First-principles data

Crystal, Space group, Method, Result
orthorhombic Ba2SiAsP, "Pmmn, no. 59", r2SCAN+rVV10, states at the Fermi level per eV per atom of its element (Ba 5d) 0.19; states at the Fermi level per eV per atom of its element (Si 3p) 0.27; states at the Fermi level per eV per atom of its element (As 4s) 0.002; states at the Fermi level per eV per atom of its element (As 4p) 0.13; states at the Fermi level per eV per atom of its element (P 3p) 0.19
Ca4PdAu, C2/c, DFT-r2SCAN, states at the Fermi level per eV per atom of its element (Ca 3d) 0.43; states at the Fermi level per eV per atom of its element (Pd 4d) 0.088; states at the Fermi level per eV per atom of its element (Au 5d) 0.032
orthorhombic BaIn2Ga, "Amm2, no. 38", DFT-r2SCAN, states at the Fermi level per eV per atom of its element (Ba 5d) 0.50; states at the Fermi level per eV per atom of its element (In 5s) 0.067; states at the Fermi level per eV per atom of its element (In 5p) 0.26; states at the Fermi level per eV per atom of its element (Ga 4s) 0.078; states at the Fermi level per eV per atom of its element (Ga 4p) 0.37
orthorhombic V2FeB2, "Immm, no. 71", DFT-r2SCAN, states at the Fermi level per eV per atom of its element (V 3d) 0.65; states at the Fermi level per eV per atom of its element (Fe 3d) 0.64; states at the Fermi level per eV per atom of its element (B 2p) 0.083
La8CuGa2, C2/m, DFT-r2SCAN, states at the Fermi level per eV per atom of its element (La 5d) 0.86; states at the Fermi level per eV per atom of its element (La 4f) 0.11; states at the Fermi level per eV per atom of its element (Cu 3d) 0.11; states at the Fermi level per eV per atom of its element (Ga 4s) 0.029; states at the Fermi level per eV per atom of its element (Ga 4p) 0.31
orthorhombic ZrNiH3, "Cmcm, no. 63", DFT-r2SCAN, states at the Fermi level per eV per atom of its element (Zr 4d) 0.61; states at the Fermi level per eV per atom of its element (Ni 3d) 0.52; states at the Fermi level per eV per atom of its element (H 1s) 0.019
tetragonal Pd2ZnBi, "P4/mmm, no. 123", DFT-r2SCAN, states at the Fermi level per eV per atom of its element (Pd 4d) 0.22; states at the Fermi level per eV per atom of its element (Zn 3d) 0.009; states at the Fermi level per eV per atom of its element (Bi 6s) 0.046; states at the Fermi level per eV per atom of its element (Bi 6p) 0.49
hexagonal MgHfGa, "P6_3/mmc, no. 194", DFT-r2SCAN, states at the Fermi level per eV per atom of its element (Hf 5d) 0.71; states at the Fermi level per eV per atom of its element (Ga 4s) 0.004; states at the Fermi level per eV per atom of its element (Ga 4p) 0.071
trigonal Ag3P2S8, "P-3m1, no. 164", r2SCAN+rVV10, states at the Fermi level per eV per atom of its element (Ag 4d) 0.19; states at the Fermi level per eV per atom of its element (P 3p) 0.011; states at the Fermi level per eV per atom of its element (S 3p) 0.24
tetragonal ZrTiPdAu, "P4mm, no. 99", DFT-r2SCAN, states at the Fermi level per eV per atom of its element (Zr 4d) 0.51; states at the Fermi level per eV per atom of its element (Ti 3d) 0.82; states at the Fermi level per eV per atom of its element (Pd 4d) 0.11; states at the Fermi level per eV per atom of its element (Au 5d) 0.056
cubic Er4Rh7Ge6, "Im-3m, no. 229", DFT-r2SCAN, states at the Fermi level per eV per atom of its element (Er 5d) 0.52; states at the Fermi level per eV per atom of its element (Rh 4d) 0.46; states at the Fermi level per eV per atom of its element (Ge 4s) 0.031; states at the Fermi level per eV per atom of its element (Ge 4p) 0.32
orthorhombic CaYNiS3, "Cmcm, no. 63", DFT-r2SCAN, states at the Fermi level per eV per atom of its element (Ca 3d) 0.036; states at the Fermi level per eV per atom of its element (Y 4d) 0.15; states at the Fermi level per eV per atom of its element (Ni 3d) 1.33; states at the Fermi level per eV per atom of its element (S 3p) 0.13
orthorhombic Y3RhIr2In2Ge, "Amm2, no. 38", DFT-r2SCAN, states at the Fermi level per eV per atom of its element (Ge 4p) 0.49
Nb4V2Si3C3, C2/c, DFT-r2SCAN, states at the Fermi level per eV per atom of its element (Nb 4d) 0.56; states at the Fermi level per eV per atom of its element (V 3d) 1.05; states at the Fermi level per eV per atom of its element (Si 3p) 0.20; states at the Fermi level per eV per atom of its element (C 2p) 0.070
monoclinic Pd5Au2Zn2, "C2/m, no. 12", DFT-r2SCAN, states at the Fermi level per eV per atom of its element (Pd 4d) 0.37; states at the Fermi level per eV per atom of its element (Au 5d) 0.089; states at the Fermi level per eV per atom of its element (Zn 3d) 0.005
tetragonal La2Ni3AlGe4, "P-4m2, no. 115", DFT-r2SCAN, states at the Fermi level per eV per atom of its element (La 5d) 0.44; states at the Fermi level per eV per atom of its element (La 4f) 0.091; states at the Fermi level per eV per atom of its element (Ni 3d) 0.50; states at the Fermi level per eV per atom of its element (Al 3p) 0.10; states at the Fermi level per eV per atom of its element (Ge 4s) 0.046; states at the Fermi level per eV per atom of its element (Ge 4p) 0.27
SrZn2Ga5, Immm, DFT-r2SCAN, states at the Fermi level per eV per atom of its element (Sr 4d) 0.18; states at the Fermi level per eV per atom of its element (Zn 3d) 0.008; states at the Fermi level per eV per atom of its element (Ga 4s) 0.073; states at the Fermi level per eV per atom of its element (Ga 4p) 0.20
hexagonal YMg14Zr, "P-6m2, no. 187", DFT-r2SCAN, states at the Fermi level per eV per atom of its element (Y 4d) 2.03; states at the Fermi level per eV per atom of its element (Zr 4d) 1.96
cubic ScV2Al20, "Fd-3m, no. 227", DFT-r2SCAN, states at the Fermi level per eV per atom of its element (Sc 3d) 0.70; states at the Fermi level per eV per atom of its element (V 3d) 0.72; states at the Fermi level per eV per atom of its element (Al 3p) 0.16
triclinic KNaMnSe3, "P-1, no. 2", r2SCAN+rVV10, states at the Fermi level per eV per atom of its element (Mn 3d) 0.23; states at the Fermi level per eV per atom of its element (Se 4p) 0.34
MgAu3In, P21/m, DFT-r2SCAN, states at the Fermi level per eV per atom of its element (Au 5d) 0.063; states at the Fermi level per eV per atom of its element (In 5s) 0.11; states at the Fermi level per eV per atom of its element (In 5p) 0.45
cubic NbCoRhGa, "F-43m, no. 216", DFT-r2SCAN, states at the Fermi level per eV per atom of its element (Nb 4d) 0.24; states at the Fermi level per eV per atom of its element (Co 3d) 0.094; states at the Fermi level per eV per atom of its element (Rh 4d) 0.092; states at the Fermi level per eV per atom of its element (Ga 4s) 0.001; states at the Fermi level per eV per atom of its element (Ga 4p) 0.043
tetragonal ordered BaGa2Sn0.5Ge1.5, "P-4m2, no. 115", DFT-r2SCAN, states at the Fermi level per eV per atom of its element (Ge 4p) 0.22
orthorhombic Sc3Rh2Ga9, "Immm, no. 71", DFT-r2SCAN, states at the Fermi level per eV per atom of its element (Sc 3d) 0.54; states at the Fermi level per eV per atom of its element (Rh 4d) 0.51; states at the Fermi level per eV per atom of its element (Ga 4s) 0.019; states at the Fermi level per eV per atom of its element (Ga 4p) 0.16
orthorhombic YSc3Ag2, "Pmc2_1, no. 26", DFT-r2SCAN, states at the Fermi level per eV per atom of its element (Y 4d) 0.97; states at the Fermi level per eV per atom of its element (Sc 3d) 0.79; states at the Fermi level per eV per atom of its element (Ag 4d) 0.048
cubic TaFe, "Pm-3m, no. 221", DFT-r2SCAN, states at the Fermi level per eV per atom of its element (Ta 5d) 0.57; states at the Fermi level per eV per atom of its element (Fe 3d) 0.44
monoclinic Hf4S, "P2/c, no. 13", DFT-r2SCAN, states at the Fermi level per eV per atom of its element (Hf 5d) 0.57; states at the Fermi level per eV per atom of its element (S 3p) 0.038
tetragonal La2FeIr3As4, "P-4m2, no. 115", DFT-r2SCAN, states at the Fermi level per eV per atom of its element (La 5d) 0.39; states at the Fermi level per eV per atom of its element (La 4f) 0.073; states at the Fermi level per eV per atom of its element (Fe 3d) 1.05; states at the Fermi level per eV per atom of its element (Ir 5d) 0.37; states at the Fermi level per eV per atom of its element (As 4s) 0.037; states at the Fermi level per eV per atom of its element (As 4p) 0.18
Cr2SiO6, Pnnm, r2SCAN+U, states at the Fermi level per eV per atom of its element (Cr 3d) 0.14; states at the Fermi level per eV per atom of its element (Si 3p) 0.005; states at the Fermi level per eV per atom of its element (O 2p) 0.049
tetragonal MgPd2Al, "P4/mmm, no. 123", DFT-r2SCAN, states at the Fermi level per eV per atom of its element (Pd 4d) 0.22; states at the Fermi level per eV per atom of its element (Al 3p) 0.37
orthorhombic La4SnSbN, "Cmcm, no. 63", r2SCAN+rVV10, states at the Fermi level per eV per atom of its element (N 2p) 0.059
LaAu3Al2, Cmcm, DFT-r2SCAN, states at the Fermi level per eV per atom of its element (La 5d) 0.85; states at the Fermi level per eV per atom of its element (La 4f) 0.12; states at the Fermi level per eV per atom of its element (Au 5d) 0.077; states at the Fermi level per eV per atom of its element (Al 3p) 0.39